Computed values

r2SCAN+U gives Cs2Fe2VO9P in C2/m, #12 a total spin moment of 0.00 μB per formula unit. r²SCAN predicts that tolbachite (CuCl2) has a net moment m per formula unit of 0.00 Bohr magnetons. r2SCAN+rVV10 gives Mg2La2Sb3 in C2/m, #12 a total spin moment per formula unit of 0.34 μB. r²SCAN gives IrCrLaO6 in P312, #149 a net moment of 0.00 μB/formula unit.